corundum-type gallium oxide | mBEEF | volume of the unit cell (hexagonal axes) 293.2 Å³ | number of atoms in the cell 30